Calculated properties

compound  space group  functional  remark  result
FeCo2Ni2  No. 160  mBEEF  another spin order may be lower  net moment 7.77 μB/formula unit
H4MnP3NS6  No. 146  HSE  another spin order may be lower  total spin moment per formula unit 5.00 μB
gamma-MnO2  No. 12  r²SCAN  not the ground state  total magnetic moment 3.0 μB per formula unit
Ru5Rh7  No. 156  r²SCAN  -  magnetic moment 0.00 μB per formula unit
CoPSe  No. 61  r2SCAN+rVV10  -  net magnetic moment 0.00 μB per formula unit
MoMnGaC  No. 164  r2SCAN+SOC  another spin order may be lower  total spin moment 2.39 μB per formula unit
NpPuO5  C2/c  r2SCAN+U  -  net moment 5.00 μB/formula unit
Fe2TlSe2  No. 139  HSE  -  magnetic moment 6.91 μB per formula unit
RbMgBe3F9  No. 146  r²SCAN  -  magnetic moment 0.00 μB/formula unit
ZnLa2MnO6  R-3  GGA-PBEsol  other calculations of this phase find no net moment  M_tot 3.0 μB per formula unit
antiperovskite MgCo3C  -  TPSS  other calculations of this phase find no net moment  net magnetic moment 1.10 μB/formula unit
Ni2MnIn  Fm-3m  AM05  -  magnetic moment per formula unit 4.17 μB